Calculated properties

Calculations on Lu<sub>2</sub>CsF<sub>7</sub> (No. 65) with r2SCAN yield a F 2p PDOS per atom integrated over occupied states of 5.6 and an occupied F 2p band centre relative to the VBM of -2.04 eV.